Ca3MgZn (space group Cmcm)
functional: r²SCAN
states at the Fermi level per eV per atom of its element (Ca 3d): 0.80
states at the Fermi level per eV per atom of its element (Zn 3d): 0.004